Simulation summary

When VLaF₇ in P2₁/c is calculated with r2SCAN+U+rVV10 (remark: the magnetic order is undecided), the largest atomic moment is 0.77 μB, the magnetisation is 0.11 T and the lead of parallel spins over the best other order is 0.0 meV per magnetic atom.
We ran r2SCAN, against HSE06's band edges on an O vacancy in MoZrO₅ in C2/c and found that its defect's deepest level, from the nearer band edge is 0.96 eV.
We ran r2SCAN on Pt₄Pd₂Mg in C2/m and found that its absorption of a small sphere in water (400 to 700 nm) is 13 μm²/μm³ and its absorption of a small sphere in water (700 to 1350 nm) is 2.7 μm²/μm³.
When potassium cobalt formate (KCo(HCO₂)₃) in C2/c is calculated with r2SCAN+U, the electrons per atom (filled shells, K 3p) is 6.0, the band centre from the valence band top (filled shells, K 3p) is -11.63 eV, the electrons per atom (filled shells, Co 3d) is 7.2, the band centre from the valence band top (filled shells, Co 3d) is -2.16 eV, the electrons per atom (filled shells, H 1s) is 0.8 and the band centre from the valence band top (filled shells, H 1s) is -6.00 eV.
When YLaSbAs in R3m is calculated with r2SCAN+rVV10, the formation energy is -1.6 eV/atom.
We ran r2SCAN on a Si dopant on a Se site in bismuth oxyselenide (Bi₂O₂Se) in I4/mmm (1 of 5 replaced) and found that its net spin moment of the cell is 2 μB.
We ran r2SCAN+rVV10 on a film of rock-salt LiF(100) on tetragonal Ba₃TiS₅(001) and found that its work of separation is 0.308 J/m², its shortest distance across is 2.40 Å and its interface dipole is -0.476 eV.
We ran r2SCAN on Cu2ZnSiTe2Se2 in Fmm2 and found that its mean electron effective mass is 0.25 m_e.
When a film of tetragonal W₅Si₃(110) on cubic Ba₃SnO(110) is calculated with r2SCAN+rVV10, the work of separation is 1.36 J/m², the shortest distance across is 2.64 Å and the contact potential is 3.30 eV.
We ran r2SCAN+rVV10 on Ba6Bi2SbP in P21/c and found that its energy above hull is 45 meV/atom, its cohesive energy is 3.67 eV/atom, its density is 5.05 g/cm³ and its formation energy with spin-orbit coupling is -1.181 eV/atom.
When Rh3PdAl4 in P4/mmm is calculated with r2SCAN, the field gradient Vzz (Pd) is 0.68 ×10²¹ V/m², the field gradient's asymmetry (Pd) is 0.00, the quadrupole coupling size (Pd) is 10.9 MHz and the highest NQR line (Pd) is 3.26 MHz.
We ran r2SCAN on AgAsO2 in C2 and found that its electron Frohlich coupling is 3.06, its electron polaron binding is 133 meV, its electron polaron mass is 2.8 m_e, its hole Frohlich coupling is 4.02, its hole polaron binding is 183 meV and its mean longitudinal polar phonon is 42 meV.